compound	symmetry	method	E_inv (r2SCAN, negative for inverted bands) [eV]
orthorhombic HfAsTe	Immm	r2SCAN with spin-orbit coupling	-1.64